DFT results

r2SCAN meta-GGA gives AlGaO3 [R32] a cell volume V (hexagonal axes) of 275.9 Å³ and a number of formula units Z of 6.
HSEsol predicts that LiBiO₂ [Pmn2₁, #31] has a conventional cell volume of 113.7 Å³ and a number of formula units Z of 2.
r2SCAN meta-GGA gives Sc₄IrZn₃ [P4/mmm, #123] a cell volume of 142.9 Å³ and a number of formula units Z of 1.
PET-MAD-S 1.6 (machine-learned potential) gives HfTiSi [I4/mmm, #139] a cell volume of 205.6 Å³ and a number of atoms in the cell of 12.
r2SCAN+D4 gives ZnCd2HgS3Se [Pm] a volume of the conventional unit cell of 195.9 Å³ and a number of formula units Z of 1.
r2SCAN meta-GGA gives Ca₁₂MgCu₅ [Immm, #71] a volume of the conventional unit cell (36 atoms) of 1089 Å³ and a volume per atom of 30.26 Å³.
r2SCAN meta-GGA gives LaTa₂O₅N [Pnma, #62] a unit-cell volume of 470.9 Å³, a number of atoms in the cell of 36 and a volume per atom of 13.08 Å³.
revPBE gives V₄HCl [P1̄, #2] a cell volume V (6 atoms) of 74.69 Å³ and a volume per atom of 12.45 Å³.
HSE06 hybrid DFT gives Nb4Fe2NiPtSn4 [I-4] a conventional cell volume (Z = 2) of 431.3 Å³.
r2SCAN meta-GGA predicts that Cu2MgSnSTe3 [Cm] has a volume of the conventional unit cell (Z = 2) of 437.4 Å³ and a volume per atom of 27.33 Å³.
MACE-MPA-0 (machine-learned potential) predicts that Ta2WCo9 [R3m] has a unit-cell volume (hexagonal axes) of 431.8 Å³ and a number of atoms in the cell of 36.
DFT (PBEsol) predicts that ordered W₀.₅Mo₀.₅O₃ [Amm2, #38] has a cell volume (16 atoms) of 223.6 Å³.
r2SCAN meta-GGA predicts that Co₃Cu₅In₁₆ [P4/mmm, #123] has a volume of the unit cell of 486.7 Å³, a number of atoms in the cell of 24 and a volume per atom of 20.28 Å³.
r2SCAN+rVV10 predicts that Ba₂SiSe₂S₂ [P2₁/m, #11] has a volume of the conventional unit cell of 392.8 Å³ and a number of atoms in the cell of 14.
vdW-DF3-opt2 predicts that wurtz-stannite Cu₂MgSiS₄ has a volume of the unit cell (16 atoms) of 299.4 Å³.
DFT (PBEsol) predicts that Ba₂Ru [P6₃mc, #186] has a unit cell volume (6 atoms) of 208.2 Å³.
DFT (PBE) gives FePtPdNi [Pmmm, #47] a volume of the unit cell (4 atoms) of 54.79 Å³ and a volume per atom of 13.70 Å³.
r2SCAN+rVV10 gives MoSn₃As₆ [P2₁, #4] a unit-cell volume of 1790 Å³ and a number of formula units Z of 8.
DFT-LDA gives Sr2WAlO6 [Fm-3m] a conventional cell volume of 449.6 Å³, a number of atoms in the cell of 40 and a volume per atom of 11.24 Å³.
r2SCAN meta-GGA gives SrLaPt2Sb2 [Imm2] a cell volume of 315.4 Å³, a number of formula units Z of 2 and a volume per atom of 26.28 Å³.
SevenNet-0 (machine-learned potential) gives Rb₂TeO₂F₄ [I4/m, #87] a cell volume (Z = 2) of 377.2 Å³.
DFT-LDA gives TiO₂(B) a unit cell volume (Z = 8) of 276.4 Å³.
SOGGA predicts that Cu2Ge3O8 [C2/m] (remark: not the ground state) has a unit cell volume (26 atoms) of 268.1 Å³.
PET-OMat-S (machine-learned potential) gives Nb₂O₅ [Pmm2, #25] a cell volume of 182.6 Å³ and a number of atoms in the cell of 14.